Calculated properties

## β-silicon carbide, B at the C position
the study of a defect (r²SCAN, along one configuration coordinate) results
total Huang-Rhys (HR) factor of the defect centre: 3.6
acceptor emission bandwidth at RT: 0.41 eV